| formula | symmetry | system | functional | remark | result |
|---|---|---|---|---|---|
| ErCo2Si2(101) surface | I4/mmm | outermost layer Er, subsurface Co | r²SCAN | - | work function 2.73 eV |
| Cu2In3 | P-3m1 | - | r²SCAN+SOC | - | density of states within about 0.2 eV of the Fermi level 0.363 states/eV per atom |
| Hf7SnO16 | I-4m2 | - | PBEsol | - | formation energy -3.28 eV per atom |
| ZnP2N4 | R-3 | - | r²SCAN | - | nearest neighbours (P–N) 1.62 Å; nearest neighbours (Zn–N) 1.97 Å |
| ZnTe | F-43m | substitutional aluminum impurity at the zinc site next to a substitutional chlorine impurity at the tellurium site | r²SCAN | Al_Zn–Cl_Te can rearrange into a lower defect | metastable transition level above valence band (+2/+1) 1.37 eV |
| Sr3MgPtO6 | R-3c | T/K = 300 | r²SCAN | - | frequency below which heat is carried in 100 nm grains (50%) 84 cm-1; frequency below which heat is carried in 100 nm grains (90%) 208 cm-1 |
| MnFe4 | Fmmm | - | r²SCAN | - | formation energy 0.09 eV per atom |
| SrLa2MgIr | P4/mmm | - | r²SCAN | - | states at Fermi level with spin-orbit coupling 0.52 per eV per atom |
| BaAlF6 | Fm-3m | - | r²SCAN | has imaginary modes | most imaginary phonon frequency -22 cm-1 |
| La2Ni2Al3 | C2/m | - | r²SCAN | - | permittivity at 633 nm (ε1) -0.09; permittivity at 633 nm (ε2) 19 |
| chalcopyrite CuGaSe2 | I-42d | gallium-on-copper antisite defect | HSE06 | further charges may be stable | transition level above valence band (+2/0) 1.15 eV; transition level below conduction band (+2/0) 0.27 eV |
| KCs2P | Fm-3m | - | PET-OMat-S+D3(BJ) (machine-learned potential) | - | lowest optical phonon at the zone centre (negative if imaginary) 65.68 cm⁻¹ |
| pyrite-type PdN2 | - | - | r²SCAN | - | mean phonon frequency (Pd) 148 cm-1; mean phonon frequency (N) 557 cm-1 |
| double perovskite Ca2MgWO6 | - | tungsten vacancy defect | HSE06 | further charges may be stable | transition level above valence band (0/-2) 2.56 eV; transition level below conduction band (0/-2) 2.29 eV; transition level above valence band (-2/-4) 3.29 eV; transition level below conduction band (-2/-4) 1.56 eV; transition level above valence band (-4/-6) 3.72 eV; transition level below conduction band (-4/-6) 1.13 eV |
| CrOBr | Pmmn | - | r²SCAN+U+rVV10 | - | mean field temperature 116 K; Curie Weiss temperature 116 K; magnon bandwidth 36 meV |
| Nb2PSe10 | P21212 | - | r²SCAN+rVV10 | - | mean Bader charge (Nb) 1.51 e; mean Bader charge (P) 0.50 e; mean Bader charge (Se) -0.35 e |